{"compound": "Cs₃ZnBr₅", "space_group": "No. 140", "method": "SevenNet-0 (machine-learned potential)", "unit cell volume [Å³]": 1506, "number of atoms in the cell": 36}
{"compound": "MnZrS3", "space_group": "P21/m", "method": "r2SCAN meta-GGA", "unit cell volume [Å³]": 187.9, "number of formula units Z": 2}